Within derived from AMSET without the carriers' screening of phonons (r2SCAN's bands fitted to HSE06's, with spin-orbit coupling), and from the phonons' Boltzmann equation (r2SCAN), In₆S₇ [P2₁/m] is found to have a peak figure of merit with electrons at 600 K for the lattice scaled from 300 K of 0.48.